DFT results

- KLi6TaO6 (R-3m): r2SCAN meta-GGA Li quadrupolar coupling constant C_Q (absolute value) 0.223 MHz, highest zero-field quadrupole resonance frequency of the Li nuclei 0.113 MHz, EFG tensor eigenvalue V_zz for Ta 13.4 ×10²¹ V/m², quadrupole asymmetry parameter for tantalum 0.00, Ta quadrupolar coupling constant C_Q (absolute value) 1026 MHz, highest zero-field quadrupole resonance frequency of the Ta nuclei 220 MHz
- LaCu9Al2 (I41/amd): r2SCAN meta-GGA Al quadrupolar coupling constant C_Q (absolute value) 4.77 MHz, highest zero-field quadrupole resonance frequency of the Al nuclei 1.29 MHz
- Tl3Sc2InSe6 (C2/m): r2SCAN+rVV10 In quadrupolar coupling constant C_Q (absolute value) 5.98 MHz, highest zero-field quadrupole resonance frequency of the In nuclei 0.995 MHz
- C24H22ClNO3 (P1): r2SCAN+rVV10 Cl quadrupolar coupling constant C_Q (absolute value) 68.1 MHz, highest zero-field quadrupole resonance frequency of the Cl nuclei 34.2 MHz
- CaLa2Ru (P21/m): r2SCAN meta-GGA Ru quadrupolar coupling constant C_Q (absolute value) 102 MHz, highest zero-field quadrupole resonance frequency of the Ru nuclei 28.5 MHz
- Sr2MgCu2 (Immm): r2SCAN meta-GGA Mg quadrupolar coupling constant C_Q (absolute value) 5.05 MHz, highest zero-field quadrupole resonance frequency of the Mg nuclei 1.41 MHz, EFG tensor eigenvalue V_zz for Cu -3.00 ×10²¹ V/m², quadrupole asymmetry parameter for copper 0.97, Cu quadrupolar coupling constant C_Q (absolute value) 15.9 MHz, highest zero-field quadrupole resonance frequency of the Cu nuclei 9.13 MHz
- MgZr2Zn2 (P4/mbm): r2SCAN meta-GGA Zr quadrupolar coupling constant C_Q (absolute value) 33.6 MHz, highest zero-field quadrupole resonance frequency of the Zr nuclei 9.99 MHz, EFG tensor eigenvalue V_zz for Zn -2.06 ×10²¹ V/m², quadrupole asymmetry parameter for zinc 0.38, Zn quadrupolar coupling constant C_Q (absolute value) 6.08 MHz, highest zero-field quadrupole resonance frequency of the Zn nuclei 1.78 MHz
- SrPdIn5 (P4/mmm): r2SCAN meta-GGA Pd quadrupolar coupling constant C_Q (absolute value) 11.5 MHz, highest zero-field quadrupole resonance frequency of the Pd nuclei 3.44 MHz
- Ni(O2)Cl (P-1): r2SCAN+U+rVV10 Cl quadrupolar coupling constant C_Q (absolute value) 9.52 MHz, highest zero-field quadrupole resonance frequency of the Cl nuclei 5.37 MHz
- NbCo2B2 (I4/mmm): r2SCAN meta-GGA Co quadrupolar coupling constant C_Q (absolute value) 25.9 MHz, highest zero-field quadrupole resonance frequency of the Co nuclei 5.56 MHz, EFG tensor eigenvalue V_zz for B 0.01 ×10²¹ V/m²
- Ti8VBi2 (C2/m): r2SCAN meta-GGA Bi quadrupolar coupling constant C_Q (absolute value) 122 MHz, highest zero-field quadrupole resonance frequency of the Bi nuclei 19.3 MHz
- SrVSeO6 (P-31c): r2SCAN meta-GGA V quadrupolar coupling constant C_Q (absolute value) 10.1 MHz, highest zero-field quadrupole resonance frequency of the V nuclei 2.15 MHz, EFG tensor eigenvalue V_zz for Se -0.81 ×10²¹ V/m², quadrupole asymmetry parameter for selenium 0.88, EFG tensor eigenvalue V_zz for O 12.3 ×10²¹ V/m², quadrupole asymmetry parameter for oxygen 0.27
- lanthanum aluminum germanide (I41md): r2SCAN meta-GGA Al quadrupolar coupling constant C_Q (absolute value) 3.09 MHz, highest zero-field quadrupole resonance frequency of the Al nuclei 0.895 MHz, EFG tensor eigenvalue V_zz for Ge -4.11 ×10²¹ V/m², quadrupole asymmetry parameter for germanium 0.68, Ge quadrupolar coupling constant C_Q (absolute value) 19.5 MHz, highest zero-field quadrupole resonance frequency of the Ge nuclei 3.12 MHz
- YScPd2Ga2 (P-3m1): r2SCAN meta-GGA Ga quadrupolar coupling constant C_Q (absolute value) 55.7 MHz, highest zero-field quadrupole resonance frequency of the Ga nuclei 27.8 MHz
- PbSnGeBr6 (P42nm): r2SCAN+rVV10 Ge quadrupolar coupling constant C_Q (absolute value) 4.04 MHz, highest zero-field quadrupole resonance frequency of the Ge nuclei 0.645 MHz
- LiAlB14 (Imma): r2SCAN meta-GGA Al quadrupolar coupling constant C_Q (absolute value) 17.1 MHz, highest zero-field quadrupole resonance frequency of the Al nuclei 4.62 MHz
- Sc2HfZrAs4 (P2/m): r2SCAN meta-GGA Zr quadrupolar coupling constant C_Q (absolute value) 4.96 MHz, highest zero-field quadrupole resonance frequency of the Zr nuclei 1.48 MHz
- Na3AuIn2 (Fd-3m): r2SCAN meta-GGA In quadrupolar coupling constant C_Q (absolute value) 12.1 MHz, highest zero-field quadrupole resonance frequency of the In nuclei 2.01 MHz
- TlInZrCl6 (P-31c): r2SCAN+rVV10 Cl quadrupolar coupling constant C_Q (absolute value) 10.2 MHz, highest zero-field quadrupole resonance frequency of the Cl nuclei 5.71 MHz
- CoAuGe2 (R-3m): r2SCAN meta-GGA Ge quadrupolar coupling constant C_Q (absolute value) 80.1 MHz, highest zero-field quadrupole resonance frequency of the Ge nuclei 13.4 MHz
- BaCu2Si2 (Cmcm): r2SCAN meta-GGA Cu quadrupolar coupling constant C_Q (absolute value) 15.6 MHz, highest zero-field quadrupole resonance frequency of the Cu nuclei 7.90 MHz, EFG tensor eigenvalue V_zz for Si -2.12 ×10²¹ V/m², quadrupole asymmetry parameter for silicon 0.82
- TaNiRhPt (I-4m2): r2SCAN meta-GGA Ni quadrupolar coupling constant C_Q (absolute value) 19.6 MHz, highest zero-field quadrupole resonance frequency of the Ni nuclei 9.81 MHz, EFG tensor eigenvalue V_zz for Rh 3.29 ×10²¹ V/m², quadrupole asymmetry parameter for rhodium 0.00
- TaNiRuPd (Pmmm): r2SCAN meta-GGA Ni quadrupolar coupling constant C_Q (absolute value) 7.62 MHz, highest zero-field quadrupole resonance frequency of the Ni nuclei 3.83 MHz, EFG tensor eigenvalue V_zz for Ru -6.66 ×10²¹ V/m², quadrupole asymmetry parameter for ruthenium 0.30, Ru quadrupolar coupling constant C_Q (absolute value) 74.1 MHz, highest zero-field quadrupole resonance frequency of the Ru nuclei 21.8 MHz
- RbMg4Sb2As (P4/mmm): r2SCAN+rVV10 Mg quadrupolar coupling constant C_Q (absolute value) 8.36 MHz, highest zero-field quadrupole resonance frequency of the Mg nuclei 2.47 MHz, EFG tensor eigenvalue V_zz for Sb 3.75 ×10²¹ V/m², quadrupole asymmetry parameter for antimony 0.00, Sb quadrupolar coupling constant C_Q (absolute value) 49.3 MHz, highest zero-field quadrupole resonance frequency of the Sb nuclei 14.8 MHz
- MnReF6 (R-3): r2SCAN+U Re quadrupolar coupling constant C_Q (absolute value) 83.7 MHz, highest zero-field quadrupole resonance frequency of the Re nuclei 25.1 MHz, EFG tensor eigenvalue V_zz for F 12.4 ×10²¹ V/m², quadrupole asymmetry parameter for fluorine 0.18
- TiTa8Nb2 (C2/m): r2SCAN meta-GGA Nb quadrupolar coupling constant C_Q (absolute value) 17.9 MHz, highest zero-field quadrupole resonance frequency of the Nb nuclei 2.95 MHz
- CoPd (Cmmm): r2SCAN meta-GGA Pd quadrupolar coupling constant C_Q (absolute value) 28.6 MHz, highest zero-field quadrupole resonance frequency of the Pd nuclei 7.57 MHz
- SrMnSeO6 (P312): r2SCAN+U Mn quadrupolar coupling constant C_Q (absolute value) 14.1 MHz, highest zero-field quadrupole resonance frequency of the Mn nuclei 4.24 MHz, EFG tensor eigenvalue V_zz for Se 0.93 ×10²¹ V/m², quadrupole asymmetry parameter for selenium 0.06, EFG tensor eigenvalue V_zz for O 12.6 ×10²¹ V/m², quadrupole asymmetry parameter for oxygen 0.77
- Ca2LaMoO6 (P21/c): r2SCAN+U La quadrupolar coupling constant C_Q (absolute value) 67.8 MHz, highest zero-field quadrupole resonance frequency of the La nuclei 14.0 MHz, EFG tensor eigenvalue V_zz for Mo 4.92 ×10²¹ V/m², quadrupole asymmetry parameter for molybdenum 0.77, Mo quadrupolar coupling constant C_Q (absolute value) 2.62 MHz, highest zero-field quadrupole resonance frequency of the Mo nuclei 0.719 MHz
- Ba2Rh4InSn3 (P-4m2): r2SCAN meta-GGA In quadrupolar coupling constant C_Q (absolute value) 36.5 MHz, highest zero-field quadrupole resonance frequency of the In nuclei 6.08 MHz
- Sc2Pd3Ge2 (C2/m): r2SCAN meta-GGA Ge quadrupolar coupling constant C_Q (absolute value) 38.3 MHz, highest zero-field quadrupole resonance frequency of the Ge nuclei 6.33 MHz
- CsLaPdO3 (C2/m): r2SCAN meta-GGA La quadrupolar coupling constant C_Q (absolute value) 30.8 MHz, highest zero-field quadrupole resonance frequency of the La nuclei 6.34 MHz